Calculated properties

## ZnSe (Fm-3m)
HSE06+D3(BJ) results
calculated E<sub>g</sub>: 0.0 eV
experimental value: ZnSe (phase not stated): band gap 2.7 eV (300 K, direct; zincblende and wurtzite not distinguished)

## trigonal NaAgMgTe<sub>2</sub> (P3m1)
r2SCAN+rVV10 results
formation enthalpy: -0.8 eV/atom

## cubic LuPdPb (F-43m)
DFT-r2SCAN results
density: 11.26 g/cc
signed distance to the hull of all other phases (positive above): -16 meV per atom
cohesive energy of the solid: 4.48 eV/atom
DOS(E<sub>F</sub>): 0.84 per eV per atom

## RbZr2(PO4)3 (R-3c)
a learned potential, Reuss's bound at 300 K, on a structure that the potential relaxed and DFT didn't results
MLIP-predicted bulk modulus (Reuss average) at 300 K: 129.6 GPa